1. Ag5 Br7 in No. 2: r2SCAN+rVV10 unscreened plasma frequency 2.07 eV, root-mean-square Fermi velocity 2.78 ×10⁵ m/s, ρλ 34.6 ×10⁻¹⁶ Ω m², minimum plasma frequency 0.69 eV, maximum plasma energy ħω_p 3.41 eV, resistivity × MFP along the best axis 13.3 ×10⁻¹⁶ Ω m²
2. Mg14 Ni1 Zn1 in No. 38: r²SCAN unscreened plasma frequency 5.26 eV, root-mean-square Fermi velocity 8.11 ×10⁵ m/s, ρλ 15.2 ×10⁻¹⁶ Ω m², minimum plasma frequency 5.12 eV, maximum plasma energy ħω_p 5.42 eV, resistivity × MFP along the best axis 14.2 ×10⁻¹⁶ Ω m²
3. Cu12 Ge3 Zn1 in No. 123: r²SCAN unscreened plasma frequency 7.24 eV, root-mean-square Fermi velocity 9.16 ×10⁵ m/s, ρλ 8.88 ×10⁻¹⁶ Ω m², minimum plasma frequency 6.85 eV, maximum plasma energy ħω_p 7.43 eV, resistivity × MFP along the best axis 8.23 ×10⁻¹⁶ Ω m²
4. NiCu2Au in Pmmm: r²SCAN unscreened plasma frequency 5.77 eV, root-mean-square Fermi velocity 6.58 ×10⁵ m/s, ρλ 9.98 ×10⁻¹⁶ Ω m², minimum plasma frequency 5.54 eV, maximum plasma energy ħω_p 6.19 eV, resistivity × MFP along the best axis 8.93 ×10⁻¹⁶ Ω m²